{"compound": "MnSnN2", "space_group": "P3m1", "method": "LDA", "remark": "another spin order may be lower", "total spin moment per formula unit [μB]": 2.23}
{"compound": "V4GaS8", "space_group": "F-43m", "method": "PBE", "total spin moment per formula unit [μB]": 5.00}
{"compound": "K2OsRuO6", "space_group": "R-3m", "method": "GAM", "total spin moment per formula unit [μB]": 0.00}
{"compound": "Heusler Co2MnGa", "space_group": "Fm-3m", "method": "optB88-vdW+SOC", "total spin moment per formula unit [μB]": 4.06}
{"compound": "Bi6TeO12", "space_group": "P-1", "method": "r2SCAN", "total spin moment per formula unit [μB]": 0.00}
{"compound": "Li2Zr3N4", "space_group": "P-3m1", "method": "r2SCAN", "total spin moment per formula unit [μB]": 0.00}
{"compound": "Sc2MoO5", "space_group": "C2/m", "method": "r2SCAN", "total spin moment per formula unit [μB]": 0.00}
{"compound": "CeMgNi2As2", "space_group": "P-3m1", "method": "r2SCAN", "total spin moment per formula unit [μB]": 0.00}
{"compound": "TiMo2NbCo8", "space_group": "P3m1", "method": "r2SCAN", "remark": "doubtful; another spin order may be lower", "total spin moment per formula unit [μB]": 14.27}
{"compound": "CrTe2", "space_group": "Pa-3", "method": "HSE06", "remark": "other calculations of this phase find no net moment", "total spin moment per formula unit [μB]": 4.00}
{"compound": "CuBe2AlSe4", "space_group": "Cmc21", "method": "HSE06", "total spin moment per formula unit [μB]": 0.00}
{"compound": "Ti2NiB2", "space_group": "Cmmm", "method": "r2SCAN", "remark": "the magnetic order is undecided", "total spin moment per formula unit [μB]": 0.00}
{"compound": "Na2AgAlP2", "space_group": "Ibam", "method": "vdW-DF3-opt2", "total spin moment per formula unit [μB]": 0.00}
{"compound": "Nb3Ge5", "space_group": "P-4n2", "method": "r2SCAN", "total spin moment per formula unit [μB]": 0.00}
{"compound": "LaBe3N3", "space_group": "Pm-3n", "method": "r2SCAN", "total spin moment per formula unit [μB]": 0.00}
{"compound": "Li2VO3", "space_group": "C2/m", "method": "r2SCAN+U", "total spin moment per formula unit [μB]": 0.00}